crystal & space group & method & result \\
\hline
Zr2NiZn3 & P63/mmc & r²SCAN & energy above hull 59 meV/atom; cohesive energy 3.76 eV/atom; states at Fermi level 0.76 per eV per atom; unenhanced Sommerfeld coefficient 10.80 mJ/(mol K²); density 7.65 g/cm³ \\
Bi₄Ti & Ibam, orthorhombic & r²SCAN+rVV10 & energy above hull 77 meV/atom; cohesive energy 3.07 eV/atom; states at Fermi level 0.57 per eV per atom; unenhanced Sommerfeld coefficient 6.70 mJ/(mol K²); density 10.3 g/cm³; formation energy with spin-orbit coupling -0.034 eV/atom \\
W₉LaO₂₈ & P6mm, hexagonal & r²SCAN+U & energy above hull 62 meV/atom; states at Fermi level 0.13 per eV per atom; unenhanced Sommerfeld coefficient 11.8 mJ/(mol K²); density 6.60 g/cm³; states at Fermi level with spin-orbit coupling 0.15 per eV per atom \\
Sn₃RuLa₅ & P6₃/mcm, hexagonal & r²SCAN & energy above hull 67 meV/atom; cohesive energy 4.69 eV/atom; states at Fermi level 0.74 per eV per atom; unenhanced Sommerfeld coefficient 15.57 mJ/(mol K²); density 6.70 g/cm³; formation energy with spin-orbit coupling -0.726 eV/atom \\